Computed values

Crystal & Space group & Method & Optical permittivity ε_opt & Optical refractive index & Δn & Reflectance in the transparent region below the gap & High-frequency polarizability α∞ [Å³ per formula unit] \\
\hline
AuO₈P₂Ru & P1̄ & HSE & 4.43 & 2.10 & 0.304 & 0.126 & 19.5 \\